{"formula": "Fe-Pb compound FePb2", "sg": "P42/mnm, No. 136", "xc": "rVV10", "remark": "not the ground state", "total magnetic moment [μB per formula unit]": 1.51}
{"formula": "calcium manganese sulfide (Ca3MnS4)", "sg": "Cmmm, No. 65", "xc": "r2SCAN", "total magnetic moment [μB per formula unit]": 0.00}
{"formula": "Mo3IrPtB3", "sg": "R3m", "xc": "r2SCAN", "total magnetic moment [μB per formula unit]": 0.00}
{"formula": "Sc2NbVO7", "sg": "Cm", "xc": "HSE06", "remark": "another spin order may be lower", "total magnetic moment [μB per formula unit]": 2.00}
{"formula": "Hg2TeSe", "sg": "R3m, No. 160", "xc": "r2SCAN+rVV10", "total magnetic moment [μB per formula unit]": 0.00}
{"formula": "potassium zirconium sulfide (KZrS2)", "sg": "R-3m, No. 166", "xc": "PBE", "total magnetic moment [μB per formula unit]": 0.00}
{"formula": "potassium mercury uranium chloride (KHg2UCl6)", "sg": "Fm-3m, No. 225", "xc": "r2SCAN+U", "total magnetic moment [μB per formula unit]": 1.0}
{"formula": "CoO2", "sg": "Pnnm", "xc": "r2SCAN+U", "total magnetic moment [μB per formula unit]": 1.00}
{"formula": "titanium molybdenum arsenide (TiMoAs2)", "sg": "Pmc21, No. 26", "xc": "r2SCAN", "total magnetic moment [μB per formula unit]": 0.00}
{"formula": "sodium calcium iridium oxide (NaCa3IrO6)", "sg": "R-3c, No. 167", "xc": "r2SCAN", "total magnetic moment [μB per formula unit]": 0.00}
{"formula": "titanium manganese carbide (TiMnC)", "sg": "P-62m, No. 189", "xc": "r2SCAN", "total magnetic moment [μB per formula unit]": 0.00}
{"formula": "K2CuNiO4", "sg": "Pmn21", "xc": "r2SCAN+U", "total magnetic moment [μB per formula unit]": 0.00}
{"formula": "H4CuO2F2", "sg": "C2/m, No. 12", "xc": "r2SCAN+rVV10", "remark": "other calculations of this phase find no net moment", "total magnetic moment [μB per formula unit]": 1.00}
{"formula": "IrCo", "sg": "Fddd", "xc": "r2SCAN+rVV10", "remark": "another spin order may be lower", "total magnetic moment [μB per formula unit]": 1.82}
{"formula": "PbRuO3Se", "sg": "Amm2", "xc": "PBEsol", "remark": "another spin order may be lower", "total magnetic moment [μB per formula unit]": 1.10}
{"formula": "CrZrCN", "sg": "R3m", "xc": "rVV10", "remark": "not the ground state", "total magnetic moment [μB per formula unit]": 2.41}